With Stillinger-Weber (force field), we obtain for trigonal CdHgZn4Se6 [P3m1] a bulk modulus of 62 GPa.